formula	symmetry	functional	linear dichroism at the O 1s absorption edge [Mb]	BSE depth of the lowest-energy O K-edge XAS peak below the CBM [eV]
monoclinic (OF₂)(PF₅)	C2/m	BSE on r2SCAN	23.98	9.0
tetragonal Ag₃NOF₈	P4/n	BSE on r2SCAN	14.08	3.6